r2SCAN+U gives strontium manganese oxide (Sr$_{2}$Mn$_{2}$O$_{5}$) (Pbam, orthorhombic) (T = 300 K) a single-grain lattice thermal conductivity κ$_{l}$ (a axis, 100 nm grain) of 3.5 W m⁻¹ K⁻¹, a κ$_{L}$ along b in a single 100 nm grain of 3.0 W m⁻¹ K⁻¹ and a single-grain lattice thermal conductivity κ$_{l}$ (c axis, 100 nm grain) of 5.1 W m⁻¹ K⁻¹. DFT (r2SCAN) gives Bi$_{8}$PdSi$_{7}$O$_{28}$ (P1, triclinic) a calculated band gap E$_{g}$ of 0.41 eV.